Calculated properties

r²SCAN gives ScPd4Au4 (I4/mmm) an intensity reflection coefficient at 450 nm of 49 %, an intensity reflection coefficient at 550 nm of 52 %, an intensity reflection coefficient at 633 nm of 57 % and an intensity reflection coefficient at 650 nm of 59 %.

r2SCAN shifted to the HSE06 gap gives NaPu(HF₂)₂F₂ (P2₁/c) a direct-transition absorption onset at α = 1 × 10⁴ cm⁻¹ of 5.87 eV, a calculated offset of the absorption onset above the band gap of 2.05 eV, a direct-transition absorption onset at α = 10 × 10⁴ cm⁻¹ of 6.79 eV, a direct absorption coefficient at 589 nm of 0.00 per μm and an ideal solar cell efficiency η (thickness L = 0.5 μm, direct absorption) of 0.0 %.

PBEsol gives BaSr2CaTe4 (P2/m) a lowest ω_opt(Γ) (< 0 if imaginary) of 45.38 cm-1, a one-third of the trace of the high-frequency dielectric tensor of 6.426, a lattice thermal conductivity (κxx + κyy + κzz)/3 at 300 K of 4.138 W/(m·K), a Tr(κL)/3 at 300 K with zero isotopic mass variance of 4.193 W/(m·K) and an orientationally averaged refractive index in the long-wavelength limit of 2.535.

r2SCAN shifted to the HSE06 gap predicts that Pu₂Cl₃F₂ (C2/m) has a calculated offset of the absorption onset above the band gap of 0.01 eV, a direct-transition absorption onset at α = 10 × 10⁴ cm⁻¹ of 0.41 eV, a direct absorption coefficient at 589 nm of 2.9 per μm and an ideal solar cell efficiency η (thickness L = 0.5 μm, direct absorption) of 6.9 %.

r2SCAN with HSE06 band edges gives substitutional Li on the Ca site in Ca₂Sb₂O₇ (calcium pyroantimonate) (Imma) (site 4a at 0 0 0) (remark: further charges may be stable) a zero-phonon line (ZPL) for electron capture at q = 0 of 2.56 eV, a Franck–Condon shift for electron capture at charge 0 of 1.32 eV, a mean energy of the phonons coupled to electron capture by a center of charge 0 of 54 meV, a Huang–Rhys factor (lower bound) for electron capture in the 0 charge state of 24.4, a classical NMP barrier (e⁻ capture, initial charge state 0) of 0.29 eV and an emission peak energy for radiative electron capture in charge state 0 of 1.24 eV.

LDA predicts that CuAgWS₄ (I222) has a hole effective mass mh* harmonically averaged over directions of 0.988 m_e, a mixing energy relative to Cu₂WS₄ and Ag₂WS₄ in the I-42m structure of -5.265 meV per atom, a Voigt–Reuss–Hill shear modulus of 22.64 GPa, a Hill Young's modulus EH of 56.77 GPa, a highest zone-center phonon frequency of the computed cell of 457.2 cm-1 and a Poisson's ratio (Hill) of 0.254.

r2SCAN+rVV10 with HSE06 band edges predicts that Ga on the Se site in BaGa₂Se₄ (Cccm) (site 8k at 0.25 0.25 0.16) (remark: further charges may be stable) has a (+2/+3) charge transition level above the VBM of 0.53 eV, a (+2/+3) charge transition level below the CBM of 2.28 eV, a (+1/+2) charge transition level above the VBM of 0.55 eV, a (+1/+2) charge transition level below the CBM of 2.26 eV, a (0/+1) charge transition level above the VBM of 1.85 eV and a (0/+1) charge transition level below the CBM of 0.96 eV.

r2SCAN+U gives Mg30NiVO32 (P4/mmm) a Pugh ratio (K/G) of 1.27, a compressional wave velocity of 9.60 km/s, a shear-wave speed cs of 5.95 km/s, a mean sound speed of 6.56 km/s, a Debye characteristic temperature of 929 K and a lower limit of lattice thermal conductivity of 2.7 W/(m·K).

r2SCAN+rVV10 gives 1L-PtSe₂ in contact with Pb (100) a work per unit area to rigidly separate the interface of 0.464 J m⁻², a vertical separation dz at the interface of 2.938 angstrom, a work function Φ of the contact of 3.953 eV and a vacuum level (VL) shift due to the added sheet of 0.775 eV.

r²SCAN gives InGa₃O₆ (P-1) a compression modulus of 165 GPa.

r2SCAN + spin-orbit coupling predicts that C₁₂H₁₀ClIN₂ (P-1) has a valence-band spin splitting of 0.00 meV, a VB spin-splitting coefficient α of 0.00 eV Å, a SOC-induced conduction-band spin splitting of 0.00 meV and a spin-splitting coefficient α for conduction electrons of 0.00 eV Å.

r²SCAN predicts that Zr₄RhZn (P4/mmm) has an average Zr vibrational frequency ωav of 155 cm-1, an average Rh vibrational frequency ωav of 91 cm-1 and an average Zn vibrational frequency ωav of 130 cm-1.

r2SCAN+rVV10 predicts that CsIn₇S₉ (Pmmn) (at 300 K) has a frequency below which phonons contribute 50% of κL of 41 cm-1 and a frequency below which phonons contribute 90% of κL of 125 cm-1.

HSE06 gives ZnSnSSe (Cm) a calculated Eg^dir of 2.170 eV.

r2SCAN+rVV10 gives C₁₂H₁₁ClO (Cc) an occupation n_3p per Cl atom of 5.1 and a barycentre of the filled part of the Cl 3p band referenced to the valence band edge Ev of -3.49 eV.

r²SCAN gives Ba₃Ga₂WO₉ (P-3m1) (remark: without LO-TO splitting) a top zone-centre optical mode of 784 cm-1.

r²SCAN gives ZrCo₃Ge₂ (C2/m) a shear modulus μ of 74 GPa and a Young's modulus (Y) of 191 GPa.

r2SCAN+rVV10 gives CsTlSiTe₃ (C2/m) a mean Bader atomic volume of cesium of 39.2 Å³, a mean Bader atomic volume of thallium of 34.7 Å³, a mean Bader atomic volume of silicon of 16.0 Å³ and a mean Bader atomic volume of tellurium of 46.9 Å³.

r²SCAN gives AgIrTeO₆ (P-31c) a lattice vibrational free energy at 50 K of 64 meV per atom, a lattice vibrational free energy at 100 K of 62 meV per atom, a lattice vibrational free energy at 200 K of 51 meV per atom, a lattice vibrational free energy at 298 K of 32 meV per atom, a lattice vibrational free energy at 600 K of -61 meV per atom and a lattice vibrational free energy at 1000 K of -240 meV per atom.

r²SCAN predicts that CaO₂ (calcium dioxide) (C2/c) (at 300 K) has a 100 × F_cubic/F_harmonic at classical thermal displacements of 23, a four-phonon scattering as a percentage of all scattering of heat-carrying phonons of 11 and a percent of lattice heat conduction due to interband phonon tunneling of 2.

r2SCAN with HSE06 band edges predicts that the Pt₂Si/CdZnTe₂ (110) contact (remark: this method failed a lab check: a barrier's change between two contacts on one III–V crystal; this method failed a lab check: a barrier's change between two nitrides or other such compounds on Si or Ge) has an n-type barrier height of 0.62 eV and a p-type barrier height of 0.86 eV.

HSE06 predicts that AgGaSe₂O₈ (C2/m) has a formation enthalpy of -0.8 eV per atom.

r²SCAN gives Ti2Pd2GaBi (I-42d) an averaged Ti self-IFC of 130 N/m, an averaged Pd self-IFC of 161 N/m, an averaged Ga self-IFC of 112 N/m and an averaged Bi self-IFC of 171 N/m.

r2SCAN with hybrid band edges predicts that amorphous La0.9Al0.1O0.91N0.39 on Si (remark: a learned potential made the glass; this method failed its lab check) has a conduction-band edge of La₀.₉Al₀.₁O₀.₉₁N₀.₃₉ above that of Si of 0.643 eV and a valence-band edge of Si above that of La₀.₉Al₀.₁O₀.₉₁N₀.₃₉ of 1.344 eV.

PET-OMat-S (machine-learned potential) predicts that PdPt₂Sb₂ (R-3m) (+2% uniaxial strain along [1-100]) has an E_strain of 1.182 meV per atom and a uniaxial stress (tension positive) of 0.999 GPa.

r2SCAN+rVV10 predicts that Sn₃(P₂O₇)₂ (P-1) has an electron DOS effective mass of 4.6 m_e, an effective density of states at the conduction band edge at 300 K of 2.5e+20 cm⁻³, a ΔE to next CB of 1.00 eV, a mh* of 3.1 m_e, a valence band DOS mass of 3.8 m_e and a valence band effective density of states Nv at 300 K of 1.8e+20 cm⁻³.

HSE12 predicts that Ag₂CdSiSSe₃ (Cm) (+2% biaxial strain in the (001) plane, other dimensions held) has a calculated Eg^dir of 1.808 eV, an E_strain of 6.968 meV per atom and an average in-plane normal stress (+ tensile, − compressive) of 2.140 GPa.

r2SCAN with HSE06 band edges predicts that substitutional Cl on the O site in scandium orthoaluminate perovskite (site 4c at 0.46 0.25 0.62) (remark: further charges may be stable) has a (0/+1) charge transition level above the VBM of 5.64 eV and a (0/+1) charge transition level below the CBM of 0.94 eV.

r2SCAN+U gives TlMnZrF₇ (Cmcm) a band gap pressure coefficient of -47.7 meV/GPa, a calculated V(dE_g/dV) of 3.26 eV, a calculated derivative of the smallest direct gap with respect to ln V of 3.35 eV, a d ln M/d ln V of 0.01 and a bulk modulus of elasticity of 68.3 GPa.

r2SCAN+rVV10 predicts that C15H10F3N5O2 (P-1) has an average Bader charge of C of 0.35 e, an average Bader charge of H of 0.17 e, an average Bader charge of O of -0.51 e, an average Bader charge of N of -0.77 e and an average Bader charge of F of -0.68 e.

r²SCAN gives YbOs2Si2 (I4/mmm) an average Bader charge of Yb of 1.56 e, an average Bader charge of Os of -1.49 e and an average Bader charge of Si of 0.71 e.

r2SCAN+rVV10 shifted to the HSE06 gap predicts that C18H16N14O2Zn (P-1) has a long-wavelength refractive index of 1.87, a high-frequency relative permittivity of 3.49, a refractive index n (λ = 589 nm) of 1.93, a long-wavelength refractive-index anisotropy of 0.552, a birefringence Δn at 589 nm of 0.651 and an Abbe number of 17.